Computed values

Within r2SCAN+rVV10, LaInSb2 in P4/mmm, #123 is found to have an unscreened Drude plasma frequency ħω_p of 7.03 eV, a lowest principal unscreened plasma frequency of 5.49 eV, a first (lowest) plasmon energy of 13.76 eV, a LSPR quality factor −ε′/ε″ (λ = 633 nm) of 0.84, a solar absorptance at zero transmittance of 27 % and a daylight transmission at 10 nm thickness of 32 %.
SrLa2S2H4 in I4/mmm, #139 was studied in SOGGA, where its theoretical bandgap energy equals 0.8 eV.
Within r2SCAN, Ca5MgNi4 in C2/m is found to have a volume per atom of 25 Å³/atom.
Within LDA, CsKBr2 in R-3m, #166 (at 3 GPa) is found to have a volume per atom of 33 Å³/atom.
LiIn2Ga4(131) in Fmmm, #69 was studied in r2SCAN, where its work function Φ equals 3.9 eV.
Within r2SCAN, Nb6CuCd in Pm-3 is found to have a volume per atom of 18 Å³/atom.
Within HISS, FeIr7 in Fm-3m, #225 (at 15 GPa) (remark: not the ground state) is found to have a lowest ω_opt(Γ) (< 0 if imaginary) of 111.6 cm-1.
Within r2SCAN, WNiP8 in P-31c, #163 is found to have an imaginary dielectric function ε2 (interband only) at 0.5 eV of 22, an imaginary dielectric function ε2 (interband only) at 0.75 eV of 23, an imaginary dielectric function ε2 (interband only) at 1 eV of 34, an imaginary dielectric function ε2 (interband only) at 1.25 eV of 28, an imaginary dielectric function ε2 (interband only) at 1.5 eV of 33 and an imaginary dielectric function ε2 (interband only) at 2 eV of 22.
Ni5SiS2 in I4/mmm, #139 was studied in r2SCAN+rVV10, where its magnetization M equals 0.0 μ_B/atom.
Within r2SCAN, DyZnAl in P63/mmc is found to have an E_form of -0.5 eV atom⁻¹.
ZrTa3Al2C2(11-20) in P3m1, #156 (7.8 Å film) was studied in PBEsol, where its electronic density of states near the Fermi level (within about 0.2 eV) equals 0.576 states/eV per atom.
Within r2SCAN, Am2Zr2O7 in Fd-3m, #227 is found to have a net magnetization of 0.92 T.
Within HSE06, As on O's site in amorphous LaAlO3 (mean over sites) (remark: this method missed its lab check; a learned potential made the glass) is found to have an Et − EV, vertical transition -1 → 0 of 1.84 eV and a vertical transition level (-1 → 0), depth below the conduction band minimum of 3.43 eV.
Within r2SCAN shifted to the HSE06 gap, RuP4 in C2/c, #15 is found to have a n∞ of 3.79, an ε∞ of 14.3, a real refractive index (589 nm) of 4.66, a static electronic birefringence of 0.180, a birefringence Δn at 589 nm of 0.487 and an E_onset (direct absorption, α = 1/μm) of 1.73 eV.
Ba2ScGaO5 in Imma, #74 was studied in r2SCAN, where its electron polaron coupling constant α equals 2.35, its e⁻ polaron binding energy equals 149 meV, its electron polaron mass equals 0.94 m0, its Fröhlich polaron coupling constant for holes equals 3.88, its Eb (hole polaron) equals 248 meV and its average LO phonon energy equals 61 meV.
Within r2SCAN, Sc6Zn5In in Immm, #71 is found to have an occupation n_5p per In atom of 3.1 and an occupied In 5p band center relative to the Fermi level of -2.34 eV.
Within r2SCAN, YAuZn in P63/mmc is found to have an Y 4d partial density of states at the Fermi level per eV per Y atom of 1.01, an Au 5d partial density of states at the Fermi level per eV per Au atom of 0.064 and a Zn 3d partial density of states at the Fermi level per eV per Zn atom of 0.007.
Within r2SCAN, Y3MgIr2PtZn2 in Amm2 is found to have a reflectance trough wavelength of 490 nm and a R at the reflectance dip of 52 %.
V4GeTe8 in F-43m, #216 was studied in SevenNet-l3i5 (machine-learned potential), where its longitudinal wave velocity of the polycrystalline aggregate equals 3.239 km s⁻¹, its transverse sound velocity vt of the polycrystalline aggregate equals 1.580 km s⁻¹ and its elastic Debye temperature θD equals 176.2 K.
Within r2SCAN+U+rVV10, RbVBr3 in P63cm, #185 is found to have a vibrational contribution to the free energy at 50 K of 19 meV/atom, a vibrational contribution to the free energy at 100 K of 11 meV/atom, a vibrational contribution to the free energy at 200 K of -18 meV/atom, a vibrational contribution to the free energy at 298 K of -60 meV/atom, a vibrational contribution to the free energy at 600 K of -231 meV/atom and a vibrational contribution to the free energy at 1000 K of -517 meV/atom.
Within r2SCAN+rVV10, K2In3Cl8 in C2/m is found to have a volume per atom of 28 Å³/atom.
ReOs2 in Cmcm was studied in r2SCAN, where its shear modulus μ equals 261 GPa and its Young's modulus of elasticity equals 649 GPa.
Within r2SCAN, Zr4CO in Pnc2, #30 is found to have a plasma frequency of 2.2 eV, an rms Fermi velocity √⟨v_F²⟩ of 0.22 ×10⁶ m/s, an ω_log of 21 meV, an α²F(ω)/ω-weighted RMS phonon energy of 28 meV, a product λ⟨ω²⟩ of electron-phonon coupling strength and mean-square phonon energy of 510 meV² and a phonon energy at 50% of the integrated e-ph coupling strength λ of 19 meV.
Within HISS, V7Cr in I4/mmm, #139 is found to have an electronic density of states near the Fermi level (within about 0.2 eV) of 1.011 states/eV per atom.